Simulation summary

We ran r2SCAN on La3Pd2PtIn3 [P-62m] and found that its colour CIELAB (L*) is 77, its colour CIELAB (a*) is -4, its colour CIELAB (b*) is 6 and its colour CIELAB (C*) is 7.
We ran r2SCAN on Cu$_{4}$Ag$_{3}$Au$_{2}$ [C2/m, No. 12] and found that its colour CIELAB (L*) is 87, its colour CIELAB (a*) is 3, its colour CIELAB (b*) is 12 and its colour CIELAB (C*) is 13.
We ran r2SCAN on Co$_{8}$PdS$_{8}$ [Fm-3m, No. 225] and found that its colour CIELAB (L*) is 82, its colour CIELAB (a*) is -4, its colour CIELAB (b*) is -4 and its colour CIELAB (C*) is 6.
When Hf$_{3}$TaC$_{4}$ [R-3m, No. 166] is calculated with r2SCAN, the colour CIELAB (L*) is 68, the colour CIELAB (a*) is -3, the colour CIELAB (b*) is 0.00 and the colour CIELAB (C*) is 3.